Computed values

1. S2I2 (space group C2, #5): r²SCAN (remark: without LO-TO splitting) highest-frequency Γ mode without LO–TO splitting 494 cm-1
2. Ta3UC2N2 (space group P6_3/mmc, #194): r²SCAN theoretical density 14.69 g cm⁻³, E_coh per atom 7.80 eV per atom, density of states at the Fermi energy 0.328 per eV per atom